Computed values

According to r2SCAN meta-GGA, orthorhombic CoSb2 (remark: metallic, and in good metals electrons carry most of the heat) has a ratio of bulk modulus to shear modulus of 1.52, a longitudinal sound velocity of 4.91 km/s, a shear-wave speed cs of 2.91 km/s, a Debye-averaged speed of sound of 3.22 km/s, a Debye temperature θD of 352 K and a minimum phonon thermal conductivity of 0.81 W m⁻¹ K⁻¹.